First-principles data

| Compound | Space group | Functional | Tc with μ* = 0.10 [K] | Tc with μ* = 0.16 [K] |
|---|---|---|---|---|
| Au2InGa2 | P63/mmc | r2SCAN meta-GGA | 0.77 | 0.18 |